Calculations on C at the As position next to interstitial H (C_As–Hᵢ) in CuAu-type In₀.₅Ga₀.₅As (an ordered alloy) with HSE06 hybrid DFT yield a net spin moment (charge 0) of 0 μB.
With HSE06 hybrid DFT, we obtain for a P antisite on the In site next to a P antisite on the In site (P_In–P_In) in ZB InP a net spin moment (charge +2) of 0 μB, a net spin moment (charge 0) of 0 μB and a net spin moment (charge -2) of 0 μB.
With HSE06 hybrid DFT, we obtain for N at the S position next to interstitial H (N_S–Hᵢ) in 2H-WS₂ (P6₃/mmc, #194) a net spin moment (charge 0) of 0 μB.